Calculated properties

HSE06 with spin–orbit coupling run on MgAlBO4 [Pnma], holes finished: S (900 K, doping 1e+18 cm⁻³) = 835 μV/K, S (900 K, doping 1e+19 cm⁻³) = 637 μV/K, S (900 K, doping 1e+20 cm⁻³) = 438 μV/K, S (900 K, doping 1e+21 cm⁻³) = 242 μV/K
r2SCAN run on tetragonal Sc4IrIn3 [P4/mmm, tetragonal] finished: bare plasma frequency ω_pl = 3.25 eV, Fermi velocity v_F (rms) = 4.28 ×10⁵ m/s, ρ·λ = 22.2 ×10⁻¹⁶ Ω m², plasma frequency along the direction where it is lowest = 2.42 eV, maximum plasma frequency = 3.59 eV, electrical resistivity times electron mean free path (ρ·λ) for transport along the best axis = 19.0 ×10⁻¹⁶ Ω m²